{"formula": "ZnMg2O3", "sg": "Cmc2_1", "xc": "r2SCAN", "most intense Raman peak [1/cm]": 422, "percentage of the total Raman spectral area in the strongest line": 16, "Raman efficiency of the strongest peak [×10⁻⁹ per cm per sr]": 6.1, "total Raman scattering efficiency [×10⁻⁹ per cm per sr]": 38, "mean optical dielectric constant": 3.17}
{"formula": "AuAsO4", "sg": "C2/c", "xc": "r2SCAN", "most intense Raman peak [1/cm]": 447, "percentage of the total Raman spectral area in the strongest line": 54, "Raman efficiency of the strongest peak [×10⁻⁹ per cm per sr]": 990, "total Raman scattering efficiency [×10⁻⁹ per cm per sr]": 1800, "mean optical dielectric constant": 3.97}
{"formula": "lizardite (Mg3Si2O9H4)", "sg": "P31m", "xc": "r2SCAN+rVV10 and r2SCAN", "most intense Raman peak [1/cm]": 3815, "percentage of the total Raman spectral area in the strongest line": 48, "Raman efficiency of the strongest peak [×10⁻⁹ per cm per sr]": 53, "total Raman scattering efficiency [×10⁻⁹ per cm per sr]": 110, "mean optical dielectric constant": 2.45}
{"formula": "ordered CuIn0.5Al0.5SeS", "sg": "P1", "xc": "r2SCAN", "most intense Raman peak [1/cm]": 207, "percentage of the total Raman spectral area in the strongest line": 21, "Raman efficiency of the strongest peak [×10⁻⁹ per cm per sr]": 3400, "total Raman scattering efficiency [×10⁻⁹ per cm per sr]": 16000, "mean optical dielectric constant": 7.66}
{"formula": "Ti3Na2O7", "sg": "P2_1/m", "xc": "r2SCAN", "most intense Raman peak [1/cm]": 842, "percentage of the total Raman spectral area in the strongest line": 15, "Raman efficiency of the strongest peak [×10⁻⁹ per cm per sr]": 280, "total Raman scattering efficiency [×10⁻⁹ per cm per sr]": 1900, "mean optical dielectric constant": 4.18}
{"formula": "ordered Sc0.25Al0.75N", "sg": "Cm", "xc": "r2SCAN", "most intense Raman peak [1/cm]": 751, "percentage of the total Raman spectral area in the strongest line": 15, "Raman efficiency of the strongest peak [×10⁻⁹ per cm per sr]": 41, "total Raman scattering efficiency [×10⁻⁹ per cm per sr]": 280, "mean optical dielectric constant": 4.81}
{"formula": "CoAsS", "sg": "P213", "xc": "r2SCAN", "most intense Raman peak [1/cm]": 261, "percentage of the total Raman spectral area in the strongest line": 31, "Raman efficiency of the strongest peak [×10⁻⁹ per cm per sr]": 5300, "total Raman scattering efficiency [×10⁻⁹ per cm per sr]": 17000, "mean optical dielectric constant": 18.80}
{"formula": "Al2PbO4", "sg": "Ama2", "xc": "r2SCAN", "most intense Raman peak [1/cm]": 79, "percentage of the total Raman spectral area in the strongest line": 47, "Raman efficiency of the strongest peak [×10⁻⁹ per cm per sr]": 150, "total Raman scattering efficiency [×10⁻⁹ per cm per sr]": 320, "mean optical dielectric constant": 3.46}
{"formula": "Al2MgCa4Si3O14", "sg": "P1", "xc": "r2SCAN", "most intense Raman peak [1/cm]": 638, "percentage of the total Raman spectral area in the strongest line": 11, "Raman efficiency of the strongest peak [×10⁻⁹ per cm per sr]": 9.6, "total Raman scattering efficiency [×10⁻⁹ per cm per sr]": 89, "mean optical dielectric constant": 2.79}
{"formula": "ZnBa2O3", "sg": "C2/c", "xc": "r2SCAN", "most intense Raman peak [1/cm]": 257, "percentage of the total Raman spectral area in the strongest line": 9, "Raman efficiency of the strongest peak [×10⁻⁹ per cm per sr]": 30, "total Raman scattering efficiency [×10⁻⁹ per cm per sr]": 330, "mean optical dielectric constant": 4.02}
{"formula": "Ta2FeS6", "sg": "Cm", "xc": "r2SCAN+rVV10 and r2SCAN", "most intense Raman peak [1/cm]": 414, "percentage of the total Raman spectral area in the strongest line": 24, "Raman efficiency of the strongest peak [×10⁻⁹ per cm per sr]": 2500, "total Raman scattering efficiency [×10⁻⁹ per cm per sr]": 11000, "mean optical dielectric constant": 11.74}